Calculated properties

Crystal; Space group; Functional; B0 [GPa]
Y5In4; P63/mcm; DFT (r2SCAN); 59
CaAl12; I4/mmm; DFT (r2SCAN); 78
NaP15; P-1; r2SCAN+rVV10; 26
C5H16Cl2O9P2Zn; P-1, #2; r2SCAN+rVV10; 16
C4H14F5N2Sc; Ibam; r2SCAN+rVV10; 34
Y3NTe3; P21/c, #14; r2SCAN+rVV10; 55
GaFe15Ge4; P4/mmm, #123; DFT-PBEsol; 209
PdNiCa2O6; R3, #146; PET-OMat-S (machine-learned potential); 103
Ru3Sc2Y; P4/mmm, #123; DFT (r2SCAN); 139
NbBaS3; P63/mmc, #194; DFT (r2SCAN); 53
Zn11AgZr; C2/m, #12; DFT (r2SCAN); 107
Sc3Ga; P63/mmc; DFT (r2SCAN); 70